Crystal	Symmetry	Theory	Result
triclinic C₁₅H₂₁NO₂	P-1, no. 2	r²SCAN+rVV10	electron effective mass m_e* at 9° to [1−10] 5.6 m_0; electron effective mass m_e* at 22° to [10−1] 9.6 m_0; electron effective mass m_e* at 11° to [111] 22 m_0
orthorhombic Co₂NbYSb₂	Pmn2₁, no. 31	r2SCAN	c-axis electron effective mass 1.1 m_0; m_e* along a 1.7 m_0; effective mass of electrons along the crystallographic b axis 2.1 m_0